tetragonal MgRhGe in No. 129 by r2SCAN → bulk modulus K 107 GPa
triclinic TlV2(P2O7)2 in No. 2 by r2SCAN+U → electron effective mass along a direction 3° from [100] 1.6 m_0, m_e* at 3° from the (010) plane normal 18 m_0
orthorhombic Co3Ru3Al5Ge in No. 65, 2 + 2 superlattice by r2SCAN → net spin moment 0.1 Bohr magnetons per atom
orthorhombic BaTm2ZnO5 in No. 62 by r2SCAN → mean Ba Bader volume 22.2 Å^3, mean Tm Bader volume 11.9 Å^3, mean Zn Bader volume 9.2 Å^3, mean O Bader volume 12.9 Å^3
rhombohedral Y4Co3 in No. 166 by r2SCAN → yttrium 4d density of states at the Fermi energy per eV per yttrium atom 0.23, cobalt 3d density of states at the Fermi energy per eV per cobalt atom 0.23
tetragonal Ba8HfTi7O24 in No. 107 by r2SCAN → powder d_eff 10.0 pm/V, max. d_SHG (all polarizations parallel) 12.0 pm/V, Miller's rule coefficient Δ 0.121 pm/V
tetragonal VRuRh6 in No. 123 by r2SCAN → density of states at the Fermi energy 0.90 per eV per atom
tetragonal Ta3Mo2Fe in No. 123 by r2SCAN → density of states at the Fermi energy 0.56 per eV per atom
NiRh2Te4 in Fd-3m by r2SCAN → mean Ni Bader volume 16.4 Å^3, mean Rh Bader volume 17.4 Å^3, mean Te Bader volume 27.1 Å^3
a-GaGeSe (atomic ratio Ga:Ge:Se = 19:28:53) by r2SCAN+rVV10 (remark: a learned potential made the glass) → density ρ 4.78 g/cc
monoclinic NbVSi4 in No. 3 by r2SCAN → density of states at the Fermi energy 0.44 per eV per atom
orthorhombic Cu2GeTe2S in No. 44, (100) surface plane by r2SCAN → γ_surf 0.3 J/m2
tetragonal Pt5ZnP in No. 123 by r2SCAN → density ρ 16.96 g/cc, signed distance to the hull of all other phases (positive above) -44 meV/atom, E_coh 5.22 eV per atom, DOS at the Fermi level 0.40 per eV per atom
CaNiIO6 in P312 by HSE06 → calculated band gap including spin-orbit coupling 2.20 eV
monoclinic Rb3LiPu2S6 in No. 12 by r2SCAN+rVV10 → local magnetic moment on Pu 4.03 μ_B
cubic langbeinite Tl2Mn2(SO4)3 by r2SCAN+U+rVV10 → formation energy per atom -1.7 eV per atom